{"formula": "Fddd TiGe2(010) on P63/mmc MoS2(0001)", "xc": "r²SCAN+rVV10", "minimum interfacial distance [angstrom]": 2.88, "interfacial dipole energy [eV]": -0.0397}
{"formula": "K2AgOBr", "sg": "P4/mmm", "case": "using the K2NaOBr cell parameters", "xc": "DFT (PBEsol)", "frequency of the lowest Γ-point optical mode (negative values denote imaginary frequencies) [1/cm]": 38.22}
{"formula": "Al0.1875Ga0.8125N–Al0.875Ga0.125N heterointerface on AlN(0001)", "xc": "HSE06+SOC", "remark": "this method failed a lab check: barrier for holes", "Ev(Al0.1875Ga0.8125N) - Ev(Al0.875Ga0.125N) [eV]": 0.688}
{"formula": "SrCaCuGe2Si", "sg": "Fmmm", "xc": "DFT (r2SCAN)", "copper 3d occupation number per atom": 9.8, "normalized first moment of the occupied Cu 3d projected density of states about EF [eV]": -3.43, "germanium 4s occupation number per atom": 1.5, "normalized first moment of the occupied Ge 4s projected density of states about EF [eV]": -8.86, "germanium 4p occupation number per atom": 3.5, "normalized first moment of the occupied Ge 4p projected density of states about EF [eV]": -2.75}
{"formula": "epsilon-Fe2N-type W2C", "xc": "PBEsol+SOC", "bulk resistivity at room temperature [μΩ·cm]": 50.0, "observed": "W2C (α): resistivity 80 μΩ cm (298 K)"}
{"formula": "ZnSO4·H2O", "sg": "C2/c", "case": "absolute temperature 300 K", "xc": "DFT (r2SCAN)", "50% thermal conductivity accumulation frequency at 100 nm grain size [1/cm]": 70}
{"formula": "Na2W4O13", "sg": "C2/m", "xc": "r²SCAN+SOC", "intrinsic σ/τ at 900 K [×10¹⁸ per Ω m s]": 0.00051}
{"formula": "Sr4ZnAl", "sg": "P4/mmm", "xc": "DFT (r2SCAN)", "computed VBM–CBM gap [eV]": 0.00}
{"formula": "Co3Cu3Sn2", "sg": "Pmmm", "xc": "PBEsol+DMFT", "long-time d-shell moment in the paramagnet (maximum over sites) [Bohr magnetons]": 0.787, "highest instantaneous on-site magnetic moment of the d electrons [Bohr magnetons]": 1.516, "quasiparticle mass enhancement": 2.138}
{"formula": "Cs2Ag2TiSe4", "sg": "C222", "xc": "r²SCAN+rVV10", "principal EFG component Vzz at the Cs site [×10²¹ V/m²]": -5.19, "η of the EFG at Cs": 0.57, "magnitude of the Cs quadrupole coupling constant [MHz]": 0.431, "frequency of the uppermost Cs NQR line [MHz]": 0.089, "principal EFG component Vzz at the Ti site [×10²¹ V/m²]": -1.30, "η of the EFG at Ti": 0.06}
{"formula": "Ge2Sb2S5", "sg": "P-3m1", "xc": "r²SCAN+rVV10", "rigidity modulus [GPa]": 19.0, "Young modulus [GPa]": 46.9, "Poisson's ratio (μ)": 0.23, "mass density [g/cm³]": 4.44, "bulk modulus of elasticity [GPa]": 24.6, "universal anisotropy factor AU": 2.2}
{"formula": "SrTiSn3", "sg": "P63/mmc", "xc": "DFT (r2SCAN)", "formation energy from the elements [eV/atom]": -0.45}
{"formula": "NbInF3", "sg": "Pm-3m", "xc": "DFT (PBEsol)", "atomic volume [Å³ per atom]": 15.4}
{"formula": "CsGa3(SeO3)2F6", "sg": "P63mc", "case": "absolute temperature 300 K", "xc": "DFT (r2SCAN)", "phononic part of the thermal conductivity [W m⁻¹ K⁻¹]": 2.4, "phonon thermal conductivity of the isotopically pure crystal [W m⁻¹ K⁻¹]": 2.4, "lattice thermal conductivity κL for 100 nm grains [W m⁻¹ K⁻¹]": 1.8, "lattice contribution to the thermal diffusivity [mm²/s]": 1.1, "volumetric heat capacity at constant volume [MJ/(m³ K)]": 2.20, "heat-capacity-weighted phonon–phonon linewidth in per cent of frequency": 2.3}
{"formula": "RbNbSe3", "sg": "Cmc21", "xc": "DFT (r2SCAN)", "atomic volume [Å³ per atom]": 29.6}
{"formula": "Fe2SnBiO6", "sg": "R3", "xc": "HLE17", "remark": "not the ground state", "electronic density of states near the Fermi level (within about 0.4 eV) [states/eV per atom]": 0.382, "spin polarisation in the vicinity of the Fermi level [%]": -100, "maximum site-projected spin moment [Bohr magnetons]": 3.893}
{"formula": "Sr2CoAuN", "sg": "P4/mmm", "xc": "DFT (r2SCAN)", "CIE L*": 67, "color coordinate a*": -5, "b* (CIELAB color)": -2, "chroma (C*ab)": 5}
{"formula": "Rb2ThAu6", "sg": "P-62m", "xc": "hybrid DFT (HSE06)", "computed VBM–CBM gap [eV]": 0.74}
{"formula": "Pr2Ni5B4", "sg": "C2/m", "xc": "DFT (r2SCAN)", "bulk modulus K [GPa]": 154}
{"formula": "CaP", "sg": "P-6m2", "xc": "DFT (PBEsol)", "atomic volume [Å³ per atom]": 23.4}
{"formula": "GaMo4S8", "sg": "R3m", "xc": "DFT (r2SCAN)", "principal EFG component Vzz at the Ga site [×10²¹ V/m²]": 0.63, "η of the EFG at Ga": 0.00, "magnitude of the Ga quadrupole coupling constant [MHz]": 2.59, "frequency of the uppermost Ga NQR line [MHz]": 1.30}
{"formula": "CuYS2", "sg": "Pnma", "xc": "DFT-LDA", "remark": "doubtful: it includes the strain energy of another functional's geometry", "formation energy from the elements [eV/atom]": -1.49}
{"formula": "Li6BP(PO4)2", "sg": "Imm2", "xc": "r²SCAN+rVV10", "magnetic moment [μ_B/atom]": 0.00}
{"formula": "MoRh2Al8", "sg": "Immm", "xc": "DFT (r2SCAN)", "atomic volume [Å³ per atom]": 15.0}
{"formula": "CsVF4", "sg": "P2/c", "case": "absolute temperature 300 K", "xc": "r²SCAN+U", "phononic part of the thermal conductivity [W m⁻¹ K⁻¹]": 1.4, "phonon thermal conductivity of the isotopically pure crystal [W m⁻¹ K⁻¹]": 1.4, "lattice thermal conductivity κL for 100 nm grains [W m⁻¹ K⁻¹]": 1.4, "lattice contribution to the thermal diffusivity [mm²/s]": 0.67, "volumetric heat capacity at constant volume [MJ/(m³ K)]": 2.15, "heat-capacity-weighted phonon–phonon linewidth in per cent of frequency": 4.8}
{"formula": "Ba5Bi2AsO", "sg": "Cmc21", "xc": "r²SCAN+rVV10", "atomic volume [Å³ per atom]": 39.5}
{"formula": "CaMnCoAs2", "sg": "Cm", "xc": "DFT (r2SCAN)", "Bader volume averaged over Ca sites [Å^3]": 14.6, "Bader volume averaged over Mn sites [Å^3]": 12.8, "Bader volume averaged over Co sites [Å^3]": 14.2, "Bader volume averaged over As sites [Å^3]": 29.4}
{"formula": "ZrCoGe", "sg": "P4/nmm", "xc": "TM", "electronic density of states near the Fermi level (within about 0.2 eV) [states/eV per atom]": 0.799}
{"formula": "In12SnBi7", "sg": "R-3", "xc": "r²SCAN+rVV10", "indium 5s occupation number per atom": 1.3, "normalized first moment of the occupied In 5s projected density of states about EF [eV]": -4.73, "indium 5p occupation number per atom": 1.7, "tin 5s occupation number per atom": 1.7, "normalized first moment of the occupied Sn 5s projected density of states about EF [eV]": -6.44, "tin 5p occupation number per atom": 2.2}
{"formula": "Au4Al5", "sg": "P-1", "xc": "HSE12s+SOC", "electronic density of states near the Fermi level (within about 0.2 eV) [states/eV per atom]": 0.228}
{"formula": "BaIn2Se4", "sg": "Fddd", "case": "Se_In center, 32h site at (0.09, 0.3, 0.25), under the most favorable growth conditions for the defect", "xc": "r²SCAN+rVV10 with HSE06 band edges", "remark": "further charges may be stable", "charge-state -3 formation energy (EF at the VB maximum) [eV]": 7.22}
{"formula": "CdZn3Te4", "sg": "P-4m2", "case": "biaxially strained by +1.6% in the (001) plane", "xc": "DFT (PBEsol)", "frequency of the lowest Γ-point optical mode (negative values denote imaginary frequencies) [1/cm]": 37.85}